Calculated properties

MgInCrS4 (Imma) by r²SCAN → bulk modulus K 78 GPa
intermetallic Ba2In4GaAl3 (P-4m2) by r²SCAN → g(E_F) 0.25 per eV per atom
Cu2InBS4 (I-4), antimony dopant on a sulfur site (Sb_{S}), substituted fraction x = 1/20 by r²SCAN → net μ_spin per cell 1 μ_B, largest single-site spin moment (m_max) 0.128 μ_B
CuAu5Zn4 (P4/mmm) by r²SCAN → modulus of rigidity 19.8 GPa, Young's modulus of elasticity 56.8 GPa, transverse contraction ratio 0.43, theoretical density 14.1 g cm⁻³, modulus of hydrostatic compression 140 GPa, universal anisotropy index A^U 29
cadmium mercury zinc selenide CdHgZnSe3 (Pmm2) by GGA-PBEsol (remark: without LO-TO splitting) → maximum zone-center phonon frequency (no LO-TO splitting) 218 cm⁻¹
lanthanum yttrium palladium silicide LaYPd5Si2 (P4/mmm) by r²SCAN → resistivity–mean free path product along the worst axis 26.3 ×10⁻¹⁶ Ω m²
spinel CoCr2O4 by r²SCAN → maximum atomic magnetic moment μ_max 2.42 μ_B, saturation magnetization 0.49 T, energy of the lowest non-ferromagnetic order relative to the ferromagnetic state -83 meV per magnetic atom [lab value: saturation moment per atom = 0.0257 μB (spinel, 0 K)]
BP(110) (F-43m)/InGaO3(10-12) (P6_3/mmc) heterojunction by r2SCAN+rVV10 with HSE06 band edges → valence band offset (BP relative to InGaO3) 2.83 eV, conduction band offset (BP relative to InGaO3) 1.49 eV
Sc5Sb4Te (I4/m) by r²SCAN → temperature coefficient of resistivity at 300 K 0.37 % per K, volume resistivity at 77 K 2.6 micro-ohm cm, electrical resistivity ρ at 300 K of a 8 nm wire oriented along the most favourable of the three axes 38 micro-ohm cm, current-weighted electron mean free path at 300 K 15 nm, Drude lifetime τ_D at T = 300 K 25 fs, electronic thermal conductivity from the Wiedemann–Franz law at 300 K 37 W/(m K)
intermetallic Ag2Ga5 (C2/m) by r²SCAN → V_zz at the Ag nucleus -4.64 ×10²¹ V/m², EFG asymmetry parameter η at the Ag site 0.30
Mg2Rh5ZnB2 (P4/mbm) by r²SCAN → free-carrier plasma energy without interband screening 4.82 eV, lowest bare plasma energy over all polarisations 3.45 eV, energy of the lowest-lying plasmon 17.15 eV, LSPR quality factor −ε′/ε″ (λ = 633 nm) 0.07, percentage of solar radiation absorbed by an opaque slab 41 %, visible light transmittance of a 10 nm film 30 %
cesium potassium cobalt oxide CsK2CoO2 (I4/mmm) by the RPA on the spins' coupling (on r2SCAN+U's orbitals) (remark: too small to rank the orders) → RPA energy gain of ferromagnetic over antiparallel alignment -3 meV per magnetic atom
wolframite-type ScTaO4 (P2/c), nitrogen dopant on an oxygen site (N_{O}), 4g site at (0.28, 0.39, 0.06) by HSE → ZPL of the conduction-band-to-defect transition (initial charge state 0) 3.65 eV, lattice relaxation energy for electron capture by the 0 charge state 1.25 eV, average phonon energy for electron capture in charge state 0 59 meV, lower bound to the Huang-Rhys S factor for electron capture at a centre in charge state 0 21.2, classical NMP barrier (e⁻ capture, initial charge state 0) 1.15 eV, E_em (radiative e⁻ capture, initial charge 0) 2.40 eV
samarium chromium oxide SmCrO3 (Pnma), calculated at 300 K by r2SCAN+U → phonon frequency below which 50% of the heat is carried for a grain size of 100 nm 78 cm⁻¹, phonon frequency below which 90% of the heat is carried for a grain size of 100 nm 297 cm⁻¹
Cs2Ag2HgCl6 (R-3m) by r2SCAN+rVV10 → formation energy -1.29 eV/atom
Cu2SiTe3 (P4_2/mnm), (001) face by r²SCAN → γ_surf 0.21 J m⁻²